First-principles data

NiAuCuIn (space group P42/mmc, tetragonal) was studied in PET-OMat-S (machine-learned potential), where its conventional cell volume equals 121.9 Å³ and its number of atoms in the cell equals 8.

Na2O (space group P42/mnm, tetragonal) was studied in r2SCAN, where its volume of the unit cell (6 atoms) equals 98.18 Å³ and its volume per atom equals 16.36 Å³.

Within PBEsol, SiSb2 (space group Pa-3, cubic) is found to have a unit-cell volume (Z = 4) of 292.0 Å³ and a volume per atom of 24.34 Å³.

Ca3Zn2P4 (space group C2/m, monoclinic) was studied in r2SCAN, where its volume of the conventional unit cell (18 atoms) equals 365.0 Å³.